Calculated properties

Q: What does PBEsol+DMFT at 600 K give for hexagonal KVCl₃ in P6₃/mmc (double counting: following, kelvin: 600)?
A: The magnetic ions' share of the states at the poorer edge of that gap is 87 %.

Task: estimate the PBEsol+DMFT at 600 K result for rhombohedral BaNiCo₃O₈ in R-3m (double counting: following, kelvin: 600).
Answer: magnetic ions' share of the states at the poorer edge of that gap 0.0 %